DFT results

[DFT (r2SCAN)] BaHo2O4 in #62: bulk modulus = 130 GPa
[DFT (r2SCAN)] Sr2LaZn2 in #127: bulk modulus = 29 GPa
[DFT (r2SCAN)] BaAgGa2Al in I-4m2: bulk modulus = 57 GPa
[DFT (r2SCAN)] CoNiGa2 in Fm-3m: bulk modulus = 172 GPa